* IF3 (iodine trifluoride) (Cmc21): HSE06+D3(BJ) conventional cell volume 289.9 Å³, number of formula units Z 4
* AlBNP (Pmm2): r2SCAN meta-GGA conventional cell volume (Z = 1) 44.61 Å³
* BaSrHgSn (F-43m): r2SCAN meta-GGA conventional cell volume 563.0 Å³, number of formula units Z 4, volume per atom 35.19 Å³
* Zn4SnSiO8 (I-4): r2SCAN+D3(BJ)-ATM conventional cell volume 342.9 Å³, number of formula units Z 2